Simulation summary

At the r²SCAN level, η-Al2NNiTi3 (remark: metallic, and in good metals electrons carry most of the heat) shows a κ_el at 300 K from the Wiedemann–Franz relation of 10 W/m-K, a Pugh's ductility index (B/G) of 1.31, a P-wave velocity V_P of 8.49 km/s, a v_t of 5.23 km/s, an average sound velocity of 5.77 km/s, a θ_D of 731 K and a minimum phonon thermal conductivity of 1.9 W/m-K. At the r2SCAN+U level, orthorhombic CaCoO10Si4 (Ccce, orthorhombic) shows a first-neighbor distance r(Si–O) of 1.59 Å, a first-neighbor distance r(Co–O) of 1.98 Å and a first-neighbor distance r(Ca–O) of 2.35 Å. According to HSE06, the Ru_Si^0 defect (next to 6 Ru and 3 Zr) in monoclinic RuSiZr (Cc, monoclinic) (36-atom cell, from the pure elements) (remark: doubtful: it includes the strain energy of another functional's geometry) has a formation energy of 2.42 eV. According to r2SCAN+rVV10 with HSE06 band edges, the ScF3(110)/MoSe2(0001) heterojunction has a valence band offset E_v(film) − E_v(substrate) of -7.63 eV and a conduction band offset E_c(film) − E_c(substrate) of -0.236 eV. At the r²SCAN level, amorphous Fe62B26Ti12 (remark: a learned potential made the glass) shows a harmonic lattice specific heat C_V at 100 K of 0.234 J/(g K), a harmonic lattice specific heat C_V at 150 K of 0.341 J/(g K), a harmonic lattice specific heat C_V at 200 K of 0.410 J/(g K), a harmonic lattice specific heat C_V at 250 K of 0.454 J/(g K), a harmonic lattice specific heat C_V at 300 K of 0.484 J/(g K) and a harmonic lattice specific heat C_V at 400 K of 0.519 J/(g K). At the r2SCAN+rVV10 level, Fm-3m NbN(100) on P63/mmc Co(0001) shows a separation work of 2.64 J/m^2, a closest atomic contact across the interface of 2.49 Å and a work function of the film minus that of the substrate of -1.92 eV. At the r²SCAN level, monoclinic BaGaH5 (P21, monoclinic) shows a r2SCAN band gap without spin-orbit coupling of 3.59 eV. At the r²SCAN level, hexagonal Mg5Ni9P7 (P-6, hexagonal) shows a wavelength at the reflectance minimum of 480 nm and a reflectance at the dip of 35 %. At the r²SCAN level, TaCo4Ge4 (P21/m) shows an E_f of -0.13 eV atom⁻¹. According to r²SCAN, Zr2Cu2GeSiP2 (P-4m2) has a lightness in the CIE L*a*b* color space of 75, a redness (a*) of -1, a color parameter b* of 2 and a CIELAB chroma C* of 2. According to HSE06, LiTbS2 (R-3m) (remark: 4f levels left out) has a theoretical minimum vertical gap between the valence and conduction bands of 3.87 eV. According to r2SCAN+U, NaBiMnF6 (P-31c) has a net magnetization of 0.00 μB per atom. According to r2SCAN+rVV10, monoclinic I8In2Ra (C2/m, monoclinic) has a hull distance of 51 meV/atom, a cohesive energy of 2.65 eV atom⁻¹, a ρ_calc of 4.70 g/cm3 and a formation enthalpy with spin-orbit coupling of -0.946 eV atom⁻¹. At the r2SCAN on a learned potential's paths level, Ba migration by the vacancy mechanism in BaMo3O10 (P21/c) (charge: 2, path: the easiest that leads in all three directions) shows an E_m (3D) of 3.66 eV. At the r²SCAN level, rhombohedral AlAu2Ca (R-3m, rhombohedral) shows an energy width ΔE of the hyperbolic window of 0.00 eV and an interband ε_2 averaged over 800–2500 nm of 15. At the r2SCAN+rVV10 with HSE06 band edges level, the V_In defect in indium antimonide-I (remark: further charges may be stable) shows a (1+/3-) level relative to the valence band maximum of 0.32 eV and a (1+/3-) level's depth below the conduction band minimum of 0.05 eV.